Within HSE06 with spin-orbit coupling, LuHf2Pt3Sn2Bi (Imm2) is found to have a minimum direct gap minus fundamental gap from HSE06 with spin-orbit coupling of 0.36 eV and a HSE06 band gap reduction due to spin-orbit coupling of 0.12 eV. Cd3Zn2TeSe4 (Imm2) was studied in HSE06 with spin-orbit coupling, where its minimum direct gap minus fundamental gap from HSE06 with spin-orbit coupling equals 0.00 eV and its HSE06 band gap reduction due to spin-orbit coupling equals 0.07 eV.